DFT results

We ran DFT (r2SCAN) on W$_{15}$NiRu$_{48}$ [Fmm2, orthorhombic] and found that its conventional cell volume (256 atoms) is 3579 Å³.
When SrRu$_{2}$Si [I4/mmm, tetragonal] is calculated with DFT (r2SCAN), the unit cell volume is 315.2 Å³ and the number of atoms in the cell is 16.
When Ni5AuZn6 [Cmmm] is calculated with DFT (r2SCAN), the cell volume is 294.0 Å³ and the number of formula units Z is 2.
When Zr3ZnO [Cmcm] is calculated with DFT-LDA, the unit cell volume is 320.8 Å³, the number of atoms in the cell is 20 and the volume per atom is 16.04 Å³.
When AuO2 [I41/amd] is calculated with SevenNet-l3i5 (machine-learned potential), the unit cell volume (Z = 4) is 176.1 Å³.
We ran DFT (r2SCAN) on Sr3Mg2Cu2As4 [P-3m1] and found that its volume of the conventional unit cell (Z = 1) is 257.9 Å³.
When C$_{14}$H$_{4}$Cl$_{6}$N$_{4}$ [P$\bar{1}$, triclinic] is calculated with HSE06+D3(BJ), the conventional cell volume (Z = 1) is 386.5 Å³.
We ran PET-OMat-S (machine-learned potential) on In2Se [P63/mmc] and found that its cell volume V (Z = 2) is 180.9 Å³.
We ran r²SCAN+rVV10 on InGaSe$_{3}$ [C2/m, monoclinic] and found that its volume of the unit cell (20 atoms) is 499.6 Å³.
When Hf$_{4}$O [Pm$\bar{3}$m, cubic] is calculated with MACE-MPA-0 (machine-learned potential), the volume of the conventional unit cell (Z = 1) is 89.82 Å³ and the volume per atom is 17.96 Å³.
When LaOBr [P4/nmm] is calculated with LAK, the unit-cell volume (Z = 2) is 135.5 Å³.
When In$_{7}$P$_{2}$As$_{3}$Sb$_{2}$ [R3m, rhombohedral] is calculated with PET-MAD-S 1.6+D3(BJ) (machine-learned potential), the unit-cell volume (hexagonal axes) is 1214 Å³ and the number of atoms in the cell is 42.
We ran SevenNet-0 (machine-learned potential) on HfAuZn$_{4}$ [P6/mmm, hexagonal] and found that its conventional cell volume (6 atoms) is 97.57 Å³.
We ran HSE06+D3 on Mo$_{2}$SSe$_{2}$Te [Cm, monoclinic] and found that its volume of the unit cell is 251.8 Å³ and its number of formula units Z is 2.
We ran DFT (r2SCAN) on Ir$_{3}$Li [P4/mmm, tetragonal] and found that its unit cell volume (Z = 1) is 55.10 Å³.
We ran DFT (PBE) on CdZn2S3 [I-4m2] and found that its unit cell volume is 263.2 Å³ and its number of atoms in the cell is 12.
When CdInPSe [R3m] is calculated with AM05, the conventional cell volume (hexagonal axes) is 323.7 Å³ and the number of formula units Z is 3.
We ran DFT (r2SCAN) on TaCo$_{2}$Ni [P4/mmm, tetragonal] and found that its conventional cell volume is 47.35 Å³, its number of formula units Z is 1 and its volume per atom is 11.84 Å³.
We ran DFT-LDA on HfPd$_{2}$Si$_{2}$ [I4/mmm, tetragonal] and found that its volume of the conventional unit cell is 150.7 Å³ and its number of atoms in the cell is 10.
We ran DFT (PBEsol) on YRh2Al2 [I4/mmm] and found that its unit-cell volume (Z = 2) is 174.0 Å³.
We ran GFN1-xTB (tight binding) on InAl5PAs5 [Cm] and found that its cell volume is 533.9 Å³ and its number of formula units Z is 2.
When ThPb [I4$_{1}$/amd, tetragonal] is calculated with PBEsol+SOC, the conventional cell volume is 234.5 Å³ and the number of formula units Z is 4.
When scheelite-type potassium tetraoxotechnetate(VII) is calculated with DFT (r2SCAN), the volume of the conventional unit cell is 401.3 Å³ and the number of formula units Z is 4.
We ran DFT (r2SCAN) on YCu$_{5}$Sb [P4/mmm, tetragonal] (remark: doubtful: it relaxed to a cell whose proportions differ from the given one's by over 8%) and found that its unit cell volume (7 atoms) is 121.6 Å³.
When SbI$_{2}$ [C2/m, monoclinic] is calculated with PET-OMAD-S+D3(BJ) (machine-learned potential), the cell volume is 419.9 Å³, the number of atoms in the cell is 12 and the volume per atom is 34.99 Å³.
When TaSiS [P4/nmm, tetragonal] is calculated with DFT (r2SCAN), the conventional cell volume is 104.6 Å³ and the number of formula units Z is 2.
We ran rigid-ion Morse (force field) on BaSrZr2O6 [P4/mmm] and found that its unit-cell volume is 145.8 Å³ and its number of atoms in the cell is 10.
When Nb$_{2}$InC (niobium indium carbide) [R3m, rhombohedral] is calculated with DFT (r2SCAN), the unit cell volume (hexagonal axes, 12 atoms) is 189.4 Å³.
We ran DFT (PBEsol) on KGaO2 [P63/mmc] and found that its cell volume V (8 atoms) is 96.13 Å³ and its volume per atom is 12.02 Å³.
When La$_{2}$Bi$_{2}$O$_{4}$I$_{3}$Br [I4mm, tetragonal] is calculated with MACE-MPA-0+D3(BJ) (machine-learned potential), the conventional cell volume is 572.5 Å³, the number of formula units Z is 2 and the volume per atom is 23.85 Å³.
When bcc elemental tantalum is calculated with DFT (r2SCAN), the volume of the unit cell (2 atoms) is 36.09 Å³.
We ran PW91 on HfSnO$_{4}$ [I4$_{1}$/a, tetragonal] and found that its cell volume (24 atoms) is 281.8 Å³.